Simulation summary

GaSb/AlSb$_{0.9375}$As$_{0.0625}$ heterojunction, strained to GaSb (110)
functional: HSE06 + SOC
electron barrier from the first layer into the second: 0.413 eV
hole barrier from the first layer into the second: 0.475 eV
calculated first layer's gap: 0.593 eV
calculated second layer's gap: 1.481 eV

In0.5625Al0.4375As0.9375Sb0.0625/In0.5625Al0.4375As0.8125Sb0.1875 on InP(001)
functional: HSE06 + SOC
electron barrier from the first layer into the second: 0.0490 eV
hole barrier from the first layer into the second: -0.193 eV
calculated first layer's gap: 1.17 eV
calculated second layer's gap: 1.03 eV